Computed values

At the r2SCAN with HSE06 band edges level, the H interstitial in orthorhombic Ba3Sr4O7 (Immm) (remark: further charges may be stable) shows a transition level (+/-) above Ev of 2.81 eV and a transition level (+/-) below Ec of 1.05 eV.
According to DD-RSH-CAM, the H interstitial in tetragonal ordered InAs0.5P0.5 (P-4m2) has a donor level (+/0) above Ev of 0.93 eV and a donor level (+/0) below Ec of 0.00 eV.
At the HSE06 hybrid DFT level, Al on Mg's site in BaAg2MgV2O8 (P-3) shows a donor level (+/0) above Ev of 3.27 eV and a donor level (+/0) below Ec of 1.15 eV.
At the r2SCAN with HSE06 band edges level, F replacing O in orthorhombic SrCa(CO3)2 (Pmc2_1) (site 2b at 0.5 0.15 0.88) shows a donor level (+/0) above Ev of 3.60 eV, a donor level (+/0) below Ec of 3.18 eV, an acceptor level (0/-) above Ev of 3.91 eV and an acceptor level (0/-) below Ec of 2.87 eV.
According to HSE06 hybrid DFT, Br replacing Se in rock-salt MgSe (remark: further charges may be stable) has a donor level (+/0) above Ev of 2.64 eV and a donor level (+/0) below Ec of 0.01 eV.
According to r2SCAN meta-GGA, Al on Si's site next to B on Si's site in HfSiO4 (I41/amd) (remark: the host may rearrange around Al_Si–B_Si(+1); Al_Si–B_Si can rearrange into a lower defect) has a donor level (+/0) above Ev of -0.11 eV.
According to r2SCAN with HSE06 band edges, Pm replacing Ba in tetragonal BaZnAsF (P4/nmm) (remark: further charges may be stable; 4f levels left out) has a donor level (+/0) above Ev of 0.99 eV and a donor level (+/0) below Ec of 0.01 eV.
At the r2SCAN with HSE06 band edges level, F on O's site in tetragonal SrSnO3 (I4/mcm) (site 4a at 0 0 0.25) shows a donor level (+/0) above Ev of 3.46 eV and a donor level (+/0) below Ec of 0.01 eV.
According to HSE06 hybrid DFT, B replacing Si neighboring the F interstitial in zinc-blende Si0.5Ge0.5 (an ordered alloy) (remark: B_Si–F_i(0) can rearrange into a lower defect; B_Si–F_i can rearrange into a lower defect) has a transition level (0/2-) above Ev of 0.89 eV and a transition level (0/2-) below Ec of 0.21 eV.
According to HSE06 hybrid DFT, a missing Cd atom in tetragonal MgCdSi2P4 (I-4) (remark: further charges may be stable) has a transition level (2+/0) above Ev of 0.29 eV, a transition level (2+/0) below Ec of 1.83 eV, an acceptor level (0/-) above Ev of 0.64 eV, an acceptor level (0/-) below Ec of 1.47 eV, a double acceptor level (-/2-) above Ev of 0.91 eV and a double acceptor level (-/2-) below Ec of 1.20 eV.
According to DD-RSH-CAM, a missing Sb atom in trigonal AlSnSbO6 (P-31c) has a triple donor level (3+/2+) above Ev of 0.92 eV, a triple donor level (3+/2+) below Ec of 4.06 eV, a double donor level (2+/+) above Ev of 2.86 eV, a double donor level (2+/+) below Ec of 2.11 eV, a donor level (+/0) above Ev of 3.25 eV and a donor level (+/0) below Ec of 1.73 eV.
According to HSE06 hybrid DFT, Tb on Cd's site in Cu4CdZnSn2S8 (P-42m) (remark: 4f levels left out) has a donor level (+/0) above Ev of 1.12 eV and a donor level (+/0) below Ec of 0.01 eV.
According to r2SCAN with HSE06 band edges, a missing S atom in cubic ordered Mg0.75Zn0.25S (P-43m) has a double donor level (2+/+) above Ev of 2.16 eV, a double donor level (2+/+) below Ec of 1.94 eV, a donor level (+/0) above Ev of 2.22 eV, a donor level (+/0) below Ec of 1.88 eV, an acceptor level (0/-) above Ev of 3.92 eV and an acceptor level (0/-) below Ec of 0.18 eV.
At the r2SCAN meta-GGA level, Al replacing Ge in amorphous O-Ge (33.3 at.% Ge, balance O) (mean over sites) (remark: the same calculation in HSE06 failed its lab check; a learned potential made the glass) shows an acceptor level (0/-) above Ev of 0.84 eV.
According to r2SCAN+rVV10 with HSE06 band edges, a missing Cl atom in tetragonal AuCl (I4_1/amd) has a donor level (+/0) above Ev of 0.15 eV, a donor level (+/0) below Ec of 2.00 eV, an acceptor level (0/-) above Ev of 0.98 eV and an acceptor level (0/-) below Ec of 1.17 eV.
According to r2SCAN with HSE06 band edges, interstitial Mo in Sc6MoO12 (R-3) (remark: further charges may be stable) has a transition level (6+/5+) above Ev of 1.99 eV, a transition level (6+/5+) below Ec of 1.81 eV, a transition level (5+/4+) above Ev of 2.09 eV, a transition level (5+/4+) below Ec of 1.71 eV, a transition level (4+/3+) above Ev of 2.62 eV and a transition level (4+/3+) below Ec of 1.18 eV.
At the r2SCAN with HSE06 band edges level, Sb vacancy in BiSnSbO6 (P312) (remark: further charges may be stable) shows a transition level (3-/5-) above Ev of 1.40 eV and a transition level (3-/5-) below Ec of 2.05 eV.
At the r2SCAN with HSE06 band edges level, a missing K atom in orthorhombic KSc2F7 (Cmmm) (remark: further charges may be stable) shows an acceptor level (0/-) above Ev of 2.54 eV and an acceptor level (0/-) below Ec of 5.80 eV.
According to r2SCAN meta-GGA, interstitial Ti in amorphous La2O3 (mean over sites) (remark: the same calculation in HSE06 failed its lab check; a learned potential made the glass) has a transition level (2+/0) above Ev of 3.26 eV.
According to r2SCAN with HSE06 band edges, Mg on Ga's site in luzonite Ga3AlAs4 (P-43m) has an acceptor level (0/-) above Ev of 0.04 eV and an acceptor level (0/-) below Ec of 1.62 eV.
At the r2SCAN with HSE06 band edges level, F replacing O in orthorhombic Zr2WO4(PO4)2 (site 8d at 0.03 0.17 0.42) (remark: further charges may be stable) shows a donor level (+/0) above Ev of 3.88 eV and a donor level (+/0) below Ec of 1.39 eV.
At the HSE06 hybrid DFT level, interstitial N in γ-Ge3N4 (Fd-3m) (remark: further charges may be stable) shows a transition level (3+/+) above Ev of 1.15 eV, a transition level (3+/+) below Ec of 2.29 eV, a donor level (+/0) above Ev of 1.69 eV, a donor level (+/0) below Ec of 1.75 eV, an acceptor level (0/-) above Ev of 2.20 eV and an acceptor level (0/-) below Ec of 1.24 eV.
According to DD-RSH-CAM, W replacing Zr in ordered Hf0.5Zr0.5O2 (Cmmm) has a double donor level (2+/+) above Ev of 3.35 eV, a double donor level (2+/+) below Ec of 3.09 eV, a donor level (+/0) above Ev of 3.89 eV, a donor level (+/0) below Ec of 2.56 eV, an acceptor level (0/-) above Ev of 4.44 eV and an acceptor level (0/-) below Ec of 2.00 eV.
At the r2SCAN with HSE06 band edges level, interstitial Ag in fischesserite (Ag3AuSe2) shows a donor level (+/0) above Ev of 0.88 eV and a donor level (+/0) below Ec of 0.01 eV.
At the r2SCAN with HSE06 band edges level, Ni on Al's site in Ag2AlBS4 (I-4) shows a donor level (+/0) above Ev of 0.41 eV, a donor level (+/0) below Ec of 2.82 eV, an acceptor level (0/-) above Ev of 1.16 eV, an acceptor level (0/-) below Ec of 2.07 eV, a double acceptor level (-/2-) above Ev of 2.62 eV and a double acceptor level (-/2-) below Ec of 0.60 eV.
According to HSE06 hybrid DFT, Li replacing Mg in orthorhombic Mg2InSbN4 (Pmn2_1) has an acceptor level (0/-) above Ev of 0.77 eV and an acceptor level (0/-) below Ec of 1.47 eV.
At the HSE06 hybrid DFT level, Zr replacing Sc in orthorhombic YScO3 (Ibca) (site 8c at 0.46 0 0.25) shows a donor level (+/0) above Ev of 4.93 eV, a donor level (+/0) below Ec of 0.70 eV, an acceptor level (0/-) above Ev of 5.14 eV, an acceptor level (0/-) below Ec of 0.49 eV, a double acceptor level (-/2-) above Ev of 5.49 eV and a double acceptor level (-/2-) below Ec of 0.15 eV.
According to HSE06 hybrid DFT, N replacing Se in rhombohedral ScInSe2 (R3m) (site 3a at 0 0 0.6) has an acceptor level (0/-) above Ev of 0.00 eV and an acceptor level (0/-) below Ec of 0.40 eV.
At the HSE06 hybrid DFT level, the H interstitial in monoclinic CaO2 (C2/c) shows a donor level (+/0) above Ev of 1.43 eV, a donor level (+/0) below Ec of 3.88 eV, an acceptor level (0/-) above Ev of 1.76 eV and an acceptor level (0/-) below Ec of 3.54 eV.
At the r2SCAN meta-GGA level, La on Hf's site next to interstitial Li in monoclinic HfO2 (P21/c) shows a double donor level (2+/+) above Ev of -0.37 eV and a donor level (+/0) above Ev of 0.03 eV.
At the HSE06 hybrid DFT level, interstitial Li in amorphous Zr2Al2O7 (mean over sites) (remark: this method failed its lab check; a learned potential made the glass; the carrier often lies away from the defect) shows a donor level (+/0) above Ev of 4.53 eV and a donor level (+/0) below Ec of 0.74 eV.
According to DD-RSH-CAM, Cl vacancy in Tm4O4(BO3)Cl (P21/c) (remark: further charges may be stable; 4f levels left out) has a donor level (+/0) above Ev of 5.87 eV, a donor level (+/0) below Ec of 2.21 eV, an acceptor level (0/-) above Ev of 6.65 eV and an acceptor level (0/-) below Ec of 1.43 eV.